Calculated properties

DFT-r2SCAN run on monoclinic Fe7Al (C2/m) finished: net magnetic moment = 17.55 μB per formula unit
DFT-r2SCAN run on MnP-type ruthenium monophosphide finished: magnetic moment = 0.00 μB per formula unit